formula; symmetry; system; functional; remark; result
LiCu3TiTe4; P-43m; +1.5% biaxial strain in the (111) plane; DFT (r2SCAN); -; "strain energy 2.265 meV atom⁻¹; mean in-plane stress (negative in compression) 0.954 GPa"
BaCa3Ge8; R32; -3% uniaxial strain along [0001]; DFT (PBEsol); -; "strain energy 5.653 meV atom⁻¹; σ (uniaxial, tension positive) -2.541 GPa"
monoclinic P2Se; P21/m, #11; ε_biax = +1.5% in the (001) plane, all other strains zero; r²SCAN+D3(BJ); -; "strain energy 4.031 meV atom⁻¹; mean in-plane stress (negative in compression) 1.957 GPa"
trigonal TaSiC2; P3m1, #156; -1.6% (0001) biaxial strain; PET-MAD-S 1.6 (machine-learned potential); -; "strain energy 5.962 meV atom⁻¹; mean in-plane stress (negative in compression) -4.944 GPa"
cubic ZnS; -; [001] axis strained uniaxially by -2%; DFT (r2SCAN); -; "strain energy 1.516 meV atom⁻¹; σ (uniaxial, tension positive) -1.168 GPa"
tetragonal KHg4Bi3; P4/mmm, #123; -4.5% (001) biaxial strain; PET-OMat-S (machine-learned potential); -; "strain energy 9.309 meV atom⁻¹; mean in-plane stress (negative in compression) -0.836 GPa"
TaTe4; P4/mcc; +3.38% shear strain between [110] and [001]; optB88-vdW; -; "strain energy 1.274 meV atom⁻¹; shear stress component 0.409 GPa"
orthorhombic Ir2InB; Cmcm, #63; [010] axis strained uniaxially by -1%; DFT (PBEsol); -; "strain energy 1.122 meV atom⁻¹; σ (uniaxial, tension positive) -2.600 GPa"
tetragonal Ra2AuInO4; P4/mmm, #123; -0.75% (110) biaxial strain; DFT (r2SCAN); -; "strain energy 1.265 meV atom⁻¹; mean in-plane stress (negative in compression) -1.449 GPa"
Ir2SnPb3; Pn-3m; +4.5% shear strain between [001] and [110]; GAM; doubtful; strain energy 2.814 meV atom⁻¹
La4RhAg3; Pmm2; -2.25% biaxial strain in the (100) plane, other dimensions held; PET-OMat-S (machine-learned potential); -; "strain energy 10.71 meV atom⁻¹; mean in-plane stress (negative in compression) -2.899 GPa"
monoclinic WIr3Co2; C2/m, #12; [001] axis strained uniaxially by -1.5%; MACE-MPA-0 (machine-learned potential); -; "strain energy 2.491 meV atom⁻¹; σ (uniaxial, tension positive) -3.801 GPa"
monoclinic Cu2SiSe3; Cc, #9; +2.25% (010) biaxial strain; DFT (PBEsol); -; "strain energy 7.936 meV atom⁻¹; mean in-plane stress (negative in compression) 2.768 GPa"
rhombohedral Sc5Al2N7; R-3m, #166; +0.5% (0001) biaxial strain; DFT (r2SCAN); -; "strain energy 0.890 meV atom⁻¹; mean in-plane stress (negative in compression) 2.690 GPa"
double perovskite NaLa2TaO6; -; [100] axis strained uniaxially by +3%; DFT (r2SCAN); -; "strain energy 5.902 meV atom⁻¹; σ (uniaxial, tension positive) 4.576 GPa"
trigonal Mg2H2O3; P-3m1, #164; [11-20] axis strained uniaxially by -2%; rVV10; -; "strain energy 2.201 meV atom⁻¹; σ (uniaxial, tension positive) -3.835 GPa"
rhombohedral LiN3; R-3m, #166; strained +1.12% in shear between [0001] and [1-100]; DFT (r2SCAN); -; "strain energy -0.082 meV atom⁻¹; shear stress component -0.210 GPa"
rhombohedral Ga3AlAs3Sb; R3m, #160; strained +3.6% in shear between [0001] and [1-100]; DFT (PBEsol); -; "strain energy 3.321 meV atom⁻¹; shear stress component 1.239 GPa"
Fe5Co2Pd; I-4m2; +1.5% biaxial strain in the (001) plane, other dimensions held; DFT (PBEsol); doubtful; strain energy 5.748 meV atom⁻¹
tetragonal CaAl2Te4; I422, #97; ε_biax = +3% in the (110) plane, all other strains zero; PET-OMAD-S (machine-learned potential); -; "strain energy 12.50 meV atom⁻¹; mean in-plane stress (negative in compression) 2.034 GPa"
monoclinic Na2LaScSeS3; Pm, #6; +2% (010) biaxial strain; DFT (PBEsol); -; "strain energy 5.019 meV atom⁻¹; mean in-plane stress (negative in compression) 1.699 GPa"
monoclinic Ag2HgGeS2Te2; C2, #5; [010] axis strained uniaxially by -3%; DFT (r2SCAN); -; "strain energy 1.761 meV atom⁻¹; σ (uniaxial, tension positive) -0.664 GPa"
γ-TeO2; P212121; +1.5% shear strain between [010] and [001]; DFT (PBEsol); -; "strain energy 0.510 meV atom⁻¹; shear stress component 0.718 GPa"
double perovskite Ca3WO6; -; strained +2.25% in shear between [100] and [010]; DFT (PBEsol); -; "strain energy 1.395 meV atom⁻¹; shear stress component 1.565 GPa"